Simulation summary

Compound, Symmetry, Theory, Result
Pb2Si3C3, #6, MS-B86bl, unit cell volume (8 atoms) 130.9 Å³; volume per atom 16.37 Å³
Ti3MoRh2, P4/mmm, DFT-r2SCAN, unit cell volume (6 atoms) 90.24 Å³
Al2SbP, P-4m2, DFT-HSE06, unit cell volume 98.40 Å³; number of formula units Z 1
GeSi2, I-4m2, AM05, unit cell volume 254.7 Å³; number of atoms in the cell 12
La4HfAs5, #79, DFT-r2SCAN, unit cell volume (Z = 2) 549.4 Å³
Li2TaOsO6, #146, MACE-MPA-0 (machine-learned potential), unit cell volume (hexagonal axes) 320.1 Å³; number of atoms in the cell 30
SnGe3C, #44, DFT-PBEsol, unit cell volume (Z = 4) 368.6 Å³
VRuSi, F-43m, DFT-PBE, unit cell volume (Z = 4) 187.3 Å³
Cd14SnTe16, #8, r2SCAN+rVV10, unit cell volume (62 atoms) 2153 Å³
21R-SiC, R3m, PET-OMAD-S+D3(BJ) (machine-learned potential), unit cell volume (hexagonal axes) 427.0 Å³; number of atoms in the cell 42; volume per atom 10.17 Å³
Hg4Po3Te, #152, r2SCAN+rVV10, unit cell volume (Z = 3) 778.1 Å³
Zr2AuZn, #139, DFT-r2SCAN, unit cell volume 152.1 Å³; number of formula units Z 2
Hf2CrN3, #71, DFT-r2SCAN, unit cell volume 131.1 Å³; number of atoms in the cell 12
Al2GaB3N3P3, P31m, DFT-PBE, unit cell volume 141.1 Å³; number of formula units Z 1
BiVO2(SeO3)2, #14, DFT-PBEsol, unit cell volume (96 atoms) 1313 Å³
orthorhombic NaO4Cl, Cmcm, DFT-PBE, unit cell volume (24 atoms) 342.2 Å³
Zr4In2N, #141, DFT-r2SCAN, unit cell volume (Z = 4) 547.4 Å³
ordered Zr0.5Ti0.5Sb, #4, DFT-r2SCAN, unit cell volume 170.6 Å³; number of atoms in the cell 8
ordered Sr0.75Ca0.25O, #215, DFT-PBEsol, unit cell volume 161.6 Å³; number of atoms in the cell 8
TaSi, Cmmm, DFT-PBEsol, unit cell volume 61.64 Å³; number of atoms in the cell 4
ordered Mg0.25Hg0.75S0.5Se0.25Te0.25, #8, r2SCAN+D4+SOC, unit cell volume 441.4 Å³; number of atoms in the cell 16
KMg4PAs2, P4/mmm, MACE-MPA-0 (machine-learned potential), unit cell volume (Z = 1) 197.0 Å³
In2Ga2Al2PN5, C2, DFT-PBEsol, unit cell volume (48 atoms) 651.5 Å³
stannite Cu2ZnSiTe4, I-42m, PET-MAD-S 1.6 (machine-learned potential), unit cell volume (Z = 2) 426.5 Å³; volume per atom 26.66 Å³